Computed values

## CaAg2SiSe4 (I222)
r2SCAN and r2SCAN+rVV10 results
remark: signs depend on the cell's orientation
Pockels tensor component r63: 2.09 pm/V
Pockels tensor component r41: 2.02 pm/V
Pockels tensor component r52: 1.18 pm/V

## Pb2InBr5 (P21/c)
r2SCAN shifted to the HSE06 gap + spin-orbit coupling results
calculated optical absorption onset relative to Eg: 0.06 eV
lowest photon energy with direct absorption coefficient α_dir ≥ 10 μm⁻¹: 2.90 eV
direct absorption coefficient at 589 nm: 0.00 per μm
ideal PCE at 0.5 μm absorber thickness (direct transitions only): 9.1 %

## SrCr2O4 (Pnma)
r2SCAN+U results
ΔE to next VB (same spin): 0.00 eV

## Ba2AmTaO6 (R-3)
r2SCAN shifted to the HSE06 gap results
static index of refraction (electronic only): 2.02
ion-clamped dielectric constant: 4.07
index of refraction n for 589 nm light: 2.07
static electronic birefringence: 0.015
birefringence (λ = 589 nm): 0.014
Abbe value: 23

## baddeleyite titanium dioxide
r²SCAN results
ion-clamped dielectric constant: 6.89
ionic dielectric constant ε_ion: 19.4
refractive index n: 2.63
optical birefringence: 0.144
sub-gap reflectivity R: 0.201
electronic dipole polarizability: 4.59 Å³ per formula unit
measured: TiO2 (anatase, I41/amd): refractive index 2.52 (powder, pigment); TiO2 (rutile, P42/mnm): electronic permittivity 7.33 (low temperature), size of the birefringence 0.287 (mean value)

## Cd2Zn2TeSe3 (C2)
r2SCAN and r2SCAN+rVV10 results
remark: signs depend on the cell's orientation
Pockels tensor component r63: 1.99 pm/V
Pockels tensor component r22: 0.16 pm/V

## Zr8N7 (C2/m)
r²SCAN results
volumetric mass density: 7.11 g/cc
energy above the lowest-energy combination of other phases: 1 meV atom⁻¹
crystal binding energy relative to isolated atoms: 7.11 eV per atom
N(EF): 0.30 per eV per atom

## SrBi2Ta2O9(100) covered by BaWO4(001)
r2SCAN+rVV10 with HSE06 band edges results
valence band step from SrBi2Ta2O9 to BaWO4: -0.62 eV
conduction band step from SrBi2Ta2O9 to BaWO4: 1.86 eV